{"formula": "CsNaPdH2", "sg": "I4mm, #107", "xc": "DFT-r2SCAN", "electron effective mass [m_e]": 0.37}
{"formula": "ErMoO4Cl", "sg": "C2/m", "xc": "DFT-r2SCAN", "electron effective mass [m_e]": 1.50}
{"formula": "ZnHfN2", "sg": "I4_1/amd, #141", "xc": "DFT (LDA)", "electron effective mass [m_e]": 0.38}
{"formula": "RbBiNiBr6", "sg": "P312", "xc": "r2SCAN+U+rVV10", "electron effective mass [m_e]": 12.00}
{"formula": "Sc2V3O8", "sg": "P-1, #2", "xc": "r2SCAN+U", "electron effective mass [m_e]": 19.00}
{"formula": "K2Ti4O9", "sg": "C2/m", "case": "+1.2% uniaxial strain along [010]", "xc": "DFT-r2SCAN", "remark": "doubtful", "electron effective mass [m_e]": 2.68}
{"formula": "PdTeCl2", "sg": "P-1", "xc": "r2SCAN+rVV10", "electron effective mass [m_e]": 0.70}
{"formula": "C7H3Cl2NO", "sg": "P-1", "xc": "r2SCAN+rVV10", "electron effective mass [m_e]": 2.50}
{"formula": "ordered YAgSe1.5S0.5", "sg": "Cm, #8", "xc": "DFT-r2SCAN", "electron effective mass [m_e]": 0.44}
{"formula": "CsGa3", "sg": "I-4m2", "xc": "DFT-r2SCAN", "electron effective mass [m_e]": 0.21}
{"formula": "CuAu-I ordered InGaAs2", "sg": "P-4m2", "xc": "r2SCAN+rVV10", "electron effective mass [m_e]": 0.04}
{"formula": "NaRa2O6Cl", "sg": "Fm-3m, #225", "xc": "TM", "electron effective mass [m_e]": 0.42}
{"formula": "NpO(AsO4)", "sg": "C2/c, #15", "xc": "DFT-r2SCAN", "electron effective mass [m_e]": 4.90}
{"formula": "KCd4V3O12", "sg": "Cc, #9", "xc": "DFT-r2SCAN", "electron effective mass [m_e]": 3.70}
{"formula": "MgCd3S3Te", "sg": "Pmn21", "xc": "DFT-PBEsol", "electron effective mass [m_e]": 0.14}
{"formula": "In6PAs5", "sg": "C222, #21", "xc": "DFT-r2SCAN", "remark": "doubtful: the gap is so narrow that the bands may be inverted", "electron effective mass [m_e]": 0.02}
{"formula": "Na5H4F", "sg": "R-3m", "case": "-1% biaxial strain in the (0001) plane", "xc": "DFT-r2SCAN", "electron effective mass [m_e]": 0.51}
{"formula": "NaBa2CuH6", "sg": "Fm-3m, #225", "xc": "DFT-r2SCAN", "electron effective mass [m_e]": 0.52}
{"formula": "C9H4Cl3IO", "sg": "P-1, #2", "case": "at a pressure of 3 GPa", "xc": "HSE06+D3(BJ)", "electron effective mass [m_e]": 1.80}
{"formula": "K4CuAgSb2", "sg": "C2/m, #12", "xc": "DFT-r2SCAN", "electron effective mass [m_e]": 0.41}
{"formula": "TlGa2F9", "sg": "P321, #150", "xc": "DFT-r2SCAN", "electron effective mass [m_e]": 0.67}
{"formula": "C5H6IN3O2", "sg": "P212121", "case": "at 2 GPa", "xc": "r2SCAN+D4+SOC", "electron effective mass [m_e]": 3.72}
{"formula": "BaGd2ZnO5", "sg": "Pnma", "xc": "DFT-r2SCAN", "electron effective mass [m_e]": 1.20}
{"formula": "Cs2KErF6", "sg": "I4/m, #87", "xc": "DFT-r2SCAN", "electron effective mass [m_e]": 0.48}
{"formula": "Cs2TeCl4Br2", "sg": "I4/mmm, #139", "xc": "HSEsol", "electron effective mass [m_e]": 0.61}
{"formula": "RbLiHgTe", "sg": "F-43m, #216", "xc": "r2SCAN+D3(BJ)", "electron effective mass [m_e]": 0.36}
{"formula": "InVO4", "sg": "I41/a", "xc": "SCAN+rVV10", "electron effective mass [m_e]": 1.14}
{"formula": "trirutile-type MnSb2O6", "xc": "r2SCAN+U", "electron effective mass [m_e]": 0.30}
{"formula": "Ca2MgAl2Si3O12", "sg": "P1", "xc": "DFT-r2SCAN", "electron effective mass [m_e]": 0.46}
{"formula": "Cs3Ir2H9", "sg": "P6_3/mmc, #194", "xc": "DFT-r2SCAN", "electron effective mass [m_e]": 1.90}
{"formula": "K2AuP", "sg": "Cmcm", "xc": "r2SCAN+rVV10", "electron effective mass [m_e]": 0.30}
{"formula": "Cu2InAlSeS3", "sg": "P1", "xc": "DFT (LDA)", "electron effective mass [m_e]": 0.11}